DFT results

tetragonal Ga₄CuPd₃Sr₂ (space group P4̄m2, No. 115) was studied in r2SCAN, where its plasma frequency equals 5.10 eV, its root-mean-square Fermi velocity equals 6.49 ×10⁵ m/s, its ρλ equals 12.8 ×10⁻¹⁶ Ω m², its minimum plasma frequency equals 4.03 eV, its maximum Drude plasma frequency equals 5.56 eV and its ρλ along the most favorable axis equals 10.5 ×10⁻¹⁶ Ω m².
Within r2SCAN, trigonal Au₃Pd₂Ca₄ (space group P3̄m1, No. 164) is found to have a plasma frequency of 3.80 eV, a root-mean-square Fermi velocity of 5.82 ×10⁵ m/s, a ρλ of 20.8 ×10⁻¹⁶ Ω m², a minimum plasma frequency of 3.67 eV, a maximum Drude plasma frequency of 3.87 eV and a ρλ along the most favorable axis of 19.9 ×10⁻¹⁶ Ω m².